Computed values

Task: estimate the r2SCAN+rVV10 result for Rb3Sc2ThTe6 in #12.
Answer: energy above hull (E_hull) 15 meV/atom, cohesive energy of the solid 4.13 eV per atom, total density of states (TDOS) at E_F 0.50 per eV per atom, bare Sommerfeld coefficient 14.0 mJ/(mol K²), calculated density 5.29 g/cm3 and energy of formation including the spin-orbit interaction -1.434 eV per atom

Task: estimate the r²SCAN result for Pd2In3 in #164.
Answer: energy above hull (E_hull) 0.0 meV/atom, cohesive energy of the solid 3.63 eV per atom, total density of states (TDOS) at E_F 0.27 per eV per atom, bare Sommerfeld coefficient 3.15 mJ/(mol K²) and calculated density 9.27 g/cm3

Q: What does r²SCAN give for Ag3ClF5 in #12?
A: The energy above hull (E_hull) is 41 meV/atom, the cohesive energy of the solid is 2.74 eV per atom, the total density of states (TDOS) at E_F is 0.22 per eV per atom, the bare Sommerfeld coefficient is 4.68 mJ/(mol K²) and the calculated density is 5.25 g/cm3.

Q: What does r²SCAN give for CaFe2In3 in #63?
A: The energy above hull (E_hull) is 264 meV/atom, the cohesive energy of the solid is 3.13 eV per atom, the total density of states (TDOS) at E_F is 0.42 per eV per atom, the bare Sommerfeld coefficient is 5.88 mJ/(mol K²) and the calculated density is 6.32 g/cm3.